Computed values

According to r2SCAN meta-GGA, Yb2RuH6 (Fm-3m, #225) has a unit cell volume (Z = 4) of 361.8 Å³.
At the r2SCAN+U level, K3Na2Mn3F12 (Pmm2, #25) shows a unit cell volume (20 atoms) of 286.2 Å³.
According to r2SCAN meta-GGA, NbMoCu2Al4 (P-4m2) has a unit cell volume (Z = 1) of 116.7 Å³.
According to r2SCAN meta-GGA, MgCd6Te7 (R3m, #160) has a unit cell volume (hexagonal axes) of 1472 Å³ and a number of atoms in the cell of 42.
At the PET-OMat-S (machine-learned potential) level, AgIn (P4/mmm) shows a unit cell volume (2 atoms) of 42.08 Å³.
According to vdW-DF3-opt2, LaThI6 (R3, #146) has a unit cell volume (hexagonal axes) of 1036 Å³, a number of atoms in the cell of 24 and a volume per atom of 43.16 Å³.
According to r2SCAN meta-GGA, CuAgZn2 (I-4m2) has a unit cell volume of 112.4 Å³ and a number of formula units Z of 2.
At the DFT-LDA level, 2H-CuInO2 (P63/mmc) shows a unit cell volume (Z = 2) of 106.3 Å³.
At the DFT (PBEsol) level, HgZn3S2Te2 (P3m1, #156) shows a unit cell volume (8 atoms) of 199.5 Å³ and a volume per atom of 24.94 Å³.
At the rVV10 level, C2H3AgClN (P2_1/m, #11) shows a unit cell volume of 216.4 Å³ and a number of atoms in the cell of 16.
According to MACE-MPA-0+D3(BJ) (machine-learned potential), beta-plumbous oxide (Pbcm, #57) has a unit cell volume (Z = 4) of 155.1 Å³.
At the DFT-LDA level, Mn2SeTe (P-6m2, #187) shows a unit cell volume of 74.72 Å³, a number of formula units Z of 1 and a volume per atom of 18.68 Å³.